Calculated properties

Q: What does r²SCAN+U give for Ba3Fe2WO9 (space group P6_3mc, No. 186) (T/K = 600)?
A: The Λ_median of heat-carrying phonons is 10 nm, the median group speed of heat-conducting phonon modes is 2.5 km/s and the median lifetime of heat-carrying phonons is 3.4 ps.

Q: What does DFT (r2SCAN) give for Ba2CuGaS4 (space group P2_1/m, No. 11) (T/K = 300)?
A: The Λ_median of heat-carrying phonons is 10 nm, the median group speed of heat-conducting phonon modes is 2.1 km/s and the median lifetime of heat-carrying phonons is 3.4 ps.

Q: What does r²SCAN+rVV10 give for KCoUSe3 (space group Cmcm) (at 300 K)?
A: The Λ_median of heat-carrying phonons is 19 nm, the median group speed of heat-conducting phonon modes is 1.6 km/s and the median lifetime of heat-carrying phonons is 11 ps.

Task: estimate the r²SCAN+rVV10 result for Ag2InGaTe4 (space group I-4) (at 300 K).
Answer: Λ_median of heat-carrying phonons 70 nm, median group speed of heat-conducting phonon modes 1.5 km/s and median lifetime of heat-carrying phonons 52 ps

Q: What does DFT (r2SCAN) give for BaZr3O4F6 (space group Fm-3m, No. 225) (T/K = 600)?
A: The Λ_median of heat-carrying phonons is 11 nm, the median group speed of heat-conducting phonon modes is 3.0 km/s and the median lifetime of heat-carrying phonons is 4.1 ps.

Task: estimate the DFT (r2SCAN) result for Ir3Ge7 (space group Im-3m, No. 229) (T/K = 600).
Answer: Λ_median of heat-carrying phonons 29 nm, median group speed of heat-conducting phonon modes 2.8 km/s and median lifetime of heat-carrying phonons 7.9 ps

Task: estimate the DFT (r2SCAN) result for Al2AsP (space group P-4m2) (at 300 K).
Answer: Λ_median of heat-carrying phonons 420 nm, median group speed of heat-conducting phonon modes 3.5 km/s and median lifetime of heat-carrying phonons 120 ps

Task: estimate the r²SCAN+U result for CuMn2(PO4)2 (space group P-1, No. 2) (T/K = 600).
Answer: Λ_median of heat-carrying phonons 16 nm, median group speed of heat-conducting phonon modes 2.8 km/s and median lifetime of heat-carrying phonons 4.9 ps

Q: What does DFT (r2SCAN) give for YWN3 (space group P2_1/m, No. 11) (T/K = 300)?
A: The Λ_median of heat-carrying phonons is 38 nm, the median group speed of heat-conducting phonon modes is 2.9 km/s and the median lifetime of heat-carrying phonons is 13 ps.

Q: What does DFT (r2SCAN) give for calcite-type scandium orthoborate (T/K = 600)?
A: The Λ_median of heat-carrying phonons is 13 nm, the median group speed of heat-conducting phonon modes is 4.3 km/s and the median lifetime of heat-carrying phonons is 2.9 ps.

Task: estimate the r²SCAN+rVV10 result for Sr2OTe (space group P4/nmm, No. 129) (T/K = 600).
Answer: Λ_median of heat-carrying phonons 7.5 nm, median group speed of heat-conducting phonon modes 1.9 km/s and median lifetime of heat-carrying phonons 3.7 ps

Task: estimate the DFT (r2SCAN) result for Mg2GaO2(BO3) (space group Pbam, No. 55) (T/K = 600).
Answer: Λ_median of heat-carrying phonons 12 nm, median group speed of heat-conducting phonon modes 4.2 km/s and median lifetime of heat-carrying phonons 2.7 ps